compound & space group & theory & formation energy per atom [eV per atom] \\
\hline
NiPd5Hg4 & P4/m, No. 83 & r2SCAN & -0.15 \\
Tl2CeAg2Se4 & C2/m & r²SCAN+rVV10 & -0.86 \\